{"formula": "V2MgH7", "sg": "I4mm, tetragonal", "xc": "r2SCAN", "unit cell volume (Z = 2) [Å³]": 129.8}
{"formula": "CuAgAu3", "sg": "C2/m", "xc": "r2SCAN", "cell volume [Å³]": 331.4, "number of atoms in the cell": 20}
{"formula": "Al6RbCsO4N4", "sg": "C222, orthorhombic", "xc": "r²SCAN+rVV10", "unit cell volume [Å³]": 798.7, "number of formula units Z": 4, "volume per atom [Å³]": 12.48}
{"formula": "InAg2N2I", "sg": "I-4m2, tetragonal", "xc": "vdW-DF-C09", "unit cell volume (12 atoms) [Å³]": 211.2}
{"formula": "YHf2Nb", "sg": "Pmm2", "xc": "r2SCAN", "cell volume V (Z = 1) [Å³]": 92.41}
{"formula": "Ga2Sc", "sg": "Imma, orthorhombic", "xc": "r2SCAN", "unit cell volume [Å³]": 212.4, "number of atoms in the cell": 12}
{"formula": "HfAl2CaO6", "sg": "P4/mmm, tetragonal", "xc": "revPBE", "cell volume V [Å³]": 102.2, "number of formula units Z": 1}
{"formula": "TaW4", "sg": "C2/m", "xc": "PBEsol", "conventional cell volume (10 atoms) [Å³]": 160.2}
{"formula": "RhCo2", "sg": "P-6m2", "xc": "MACE-MPA-0 (machine-learned potential)", "unit cell volume (12 atoms) [Å³]": 147.9, "volume per atom [Å³]": 12.33}
{"formula": "Ga3In2Hg4CsSe6S6", "sg": "P1, triclinic", "xc": "r2SCAN", "volume of the conventional unit cell (Z = 1) [Å³]": 596.4, "volume per atom [Å³]": 27.11}
{"formula": "Al2FeMn2B2", "sg": "Cmmm, orthorhombic", "xc": "PBEsol", "volume of the unit cell (Z = 2) [Å³]": 134.9}
{"formula": "CdMg3Ba2As4", "sg": "C222, orthorhombic", "xc": "HSE06+D3", "unit cell volume [Å³]": 486.6, "number of formula units Z": 2, "volume per atom [Å³]": 24.33}
{"formula": "AuAlSe2", "sg": "R-3m", "xc": "r2SCAN", "unit cell volume (hexagonal axes) [Å³]": 274.4, "number of atoms in the cell": 12, "volume per atom [Å³]": 22.87}
{"formula": "Ge3Si11", "sg": "R3m", "xc": "MACE-MPA-0 (machine-learned potential)", "volume of the conventional unit cell (hexagonal axes, Z = 3) [Å³]": 881.4}
{"formula": "Al4As2O9", "sg": "Pbam, orthorhombic", "xc": "r2SCAN", "conventional cell volume (30 atoms) [Å³]": 337.8, "volume per atom [Å³]": 11.26}
{"formula": "Rb2PbBrI3", "sg": "Immm", "xc": "r²SCAN+SOC", "volume of the unit cell [Å³]": 688.4, "number of atoms in the cell": 14, "volume per atom [Å³]": 49.17}
{"formula": "ZnNi2B", "sg": "Cmcm, orthorhombic", "xc": "r2SCAN", "unit cell volume [Å³]": 158.2, "number of formula units Z": 4}
{"formula": "ZnHg3TeS3", "sg": "R3m, rhombohedral", "xc": "r2SCAN", "volume of the unit cell (hexagonal axes, 24 atoms) [Å³]": 634.3}
{"formula": "InZr2C", "sg": "R3m, rhombohedral", "xc": "HSE06", "volume of the conventional unit cell (hexagonal axes) [Å³]": 218.9, "number of formula units Z": 3}
{"formula": "GaZr4N2S", "sg": "P-6m2, hexagonal", "xc": "AM05", "unit cell volume [Å³]": 121.0, "number of atoms in the cell": 8, "volume per atom [Å³]": 15.12}
{"formula": "TaRuO4", "sg": "I4_1md, tetragonal", "xc": "r²SCANh", "unit cell volume [Å³]": 268.3, "number of formula units Z": 4, "volume per atom [Å³]": 11.18}
{"formula": "Sr4Sb2S", "sg": "I4/mmm", "xc": "HSE06", "unit-cell volume [Å³]": 516.3, "number of atoms in the cell": 14}
{"formula": "Ba2Cd6BiSb", "sg": "Amm2", "xc": "vdW-DF2", "unit cell volume (Z = 2) [Å³]": 690.4}
{"formula": "In3Al2N5", "sg": "P3", "xc": "r2SCAN", "volume of the conventional unit cell (80 atoms) [Å³]": 1082}
{"formula": "GaCs3As2", "sg": "C2/c, monoclinic", "xc": "PET-OMat-S (machine-learned potential)", "unit cell volume [Å³]": 1133, "number of atoms in the cell": 24, "volume per atom [Å³]": 47.20}
{"formula": "VGaO3", "sg": "P6_3/mmc, hexagonal", "xc": "r²SCAN+U", "volume of the conventional unit cell (10 atoms) [Å³]": 103.8, "volume per atom [Å³]": 10.38}
{"formula": "Ca3Sc2Ge3O12", "sg": "Ia-3d", "xc": "r2SCAN", "volume of the conventional unit cell [Å³]": 1958, "number of atoms in the cell": 160, "volume per atom [Å³]": 12.24}
{"formula": "SnHf2S6", "sg": "P-3m1, trigonal", "xc": "PBE", "unit cell volume [Å³]": 241.4, "number of formula units Z": 1}
{"formula": "Al3InN4", "sg": "Cm, monoclinic", "xc": "r2SCAN", "conventional cell volume [Å³]": 185.6, "number of formula units Z": 2}
{"formula": "GaIn2PAs2", "sg": "Cm, monoclinic", "xc": "r2SCAN", "cell volume [Å³]": 308.0, "number of atoms in the cell": 12}
{"formula": "Al2In4P5Sb", "sg": "Pm, monoclinic", "xc": "PET-OMat-S+D3(BJ) (machine-learned potential)", "cell volume V (12 atoms) [Å³]": 298.7}
{"formula": "BiScNa2Sb", "sg": "P4/nmm, tetragonal", "xc": "PBEsol", "unit-cell volume [Å³]": 302.3, "number of atoms in the cell": 10}